RhLi₂O₂F (space group P-3m1) was studied in HSE06+BSE, where its E_opt (first bright exciton) equals 2.992 eV. Within G0W0+BSE, PtSrO₃ (space group P6₃22) is found to have an E_opt (first bright exciton) of 3.649 eV. Within HSE06+BSE, PbPdF₆ (space group R-3m) is found to have an E_opt (first bright exciton) of 2.893 eV.